Calculations on the ruthenium platinum nickel silicide RuPt2Ni3Si6 in P4mm, #99 with DFT-PBEsol yield a magnetic moment of 0.46 μB/formula unit.
With DFT-r2SCAN, we obtain for V4C3N in Pm-3m a magnetic moment per formula unit of 0.00 μB.